Calculated properties

We ran PBE on Fe2NdSiC (space group Cmcm, no. 63) and found that its volume of the conventional unit cell (20 atoms) is 279.6 Å³ and its volume per atom is 13.98 Å³.
When Rh2As2TeSe (space group P21) is calculated with r²SCAN, the unit-cell volume (12 atoms) is 226.3 Å³.